DFT results

Within r²SCAN, Y6Mg2C (C2/m) is found to have a unit-cell volume (18 atoms) of 499.0 Å³.

Within r²SCAN, ZrZn2Sn (P4/mmm) is found to have a unit-cell volume of 72.52 Å³ and a number of formula units Z of 1.

Within HSE, hexagonal hafnium zirconium oxide (HfZr₂O₃) (P-62c) is found to have a unit-cell volume (12 atoms) of 151.0 Å³ and a volume per atom of 12.59 Å³.

rhombohedral intermetallic Ca₃Au₄ (R-3) was studied in r²SCAN, where its unit-cell volume (hexagonal axes) equals 973.6 Å³ and its number of formula units Z equals 6.

HfRh2Zn (Fm-3m) was studied in DFT-LDA, where its unit-cell volume equals 232.1 Å³ and its number of formula units Z equals 4.

Within GGA-PBEsol, trigonal Ta₄VC₂N₃ (P3m1) is found to have a unit-cell volume of 104.7 Å³, a number of formula units Z of 1 and a volume per atom of 10.47 Å³.

tetragonal Ni₃PtSi₄Ge₄ (I4/mmm) was studied in MACE-MPA-0 (machine-learned potential), where its unit-cell volume (48 atoms) equals 746.8 Å³.

Within r²SCAN+D4, trigonal GaNH₂ (P3m1) is found to have a unit-cell volume (Z = 3) of 125.8 Å³ and a volume per atom of 10.48 Å³.

Within optPBE-vdW, monoclinic sodium lithium beryllium sulfide (NaLi₃Be₂S₄) (Cm) is found to have a unit-cell volume of 318.8 Å³ and a number of formula units Z of 2.

orthorhombic ordered Ba₀.₂₅Sr₀.₅Ca₀.₂₅S (Cmmm) was studied in GAM, where its unit-cell volume equals 455.4 Å³, its number of atoms in the cell equals 16 and its volume per atom equals 28.46 Å³.

Within r²SCAN, cubic intermetallic TbPd₄Cd₃ (Im-3m) is found to have a unit-cell volume (Z = 2) of 285.9 Å³.

Within r²SCAN+U, MnFeSc2O6 (Ibca) is found to have a unit-cell volume of 903.2 Å³ and a number of formula units Z of 8.

Within GGA-PBEsol, LiHoO2 (R-3m) is found to have a unit-cell volume (hexagonal axes, 12 atoms) of 142.0 Å³.

Within r²SCAN+rVV10, RbCdScTe3 (Cmcm) is found to have a unit-cell volume of 797.0 Å³ and a number of formula units Z of 4.

Within r²SCAN, cubic calcium zinc silicide (CaZnSi) (F-43m) is found to have a unit-cell volume (Z = 4) of 251.3 Å³.

Within DFT-LDA, cristobalite-type BAsO₄ is found to have a unit-cell volume of 131.8 Å³ and a number of atoms in the cell of 12.

Within r²SCAN, monoclinic In₂Ga₂AlP₂As₃ (Cm) is found to have a unit-cell volume of 476.9 Å³ and a number of formula units Z of 2.

Within r²SCAN, rhombohedral cesium barium palladium silicide (CsBa₂Pd₂Si₁₅) (R3) is found to have a unit-cell volume (hexagonal axes, 120 atoms) of 2557 Å³.

orthorhombic lithium cobalt nitride (Li₄CoN₂) (Immm) was studied in HSE, where its unit-cell volume equals 177.1 Å³ and its number of atoms in the cell equals 14.

Within r²SCAN+SOC, MoRh6Al (P4/mmm) is found to have a unit-cell volume of 110.7 Å³, a number of atoms in the cell of 8 and a volume per atom of 13.83 Å³.

triclinic Te₃O₇ (P-1) was studied in r²SCAN+rVV10, where its unit-cell volume equals 149.7 Å³ and its number of atoms in the cell equals 10.

tetragonal intermetallic AgCo₄ (I4/m) was studied in EAM (force field), where its unit-cell volume (10 atoms) equals 125.7 Å³.

tetragonal BiGaO₂S (P4mm) was studied in HSE, where its unit-cell volume (5 atoms) equals 80.47 Å³.

cubic intermetallic TiMo₃ (Fm-3m) was studied in PET-OMAD-S (machine-learned potential), where its unit-cell volume (16 atoms) equals 243.3 Å³.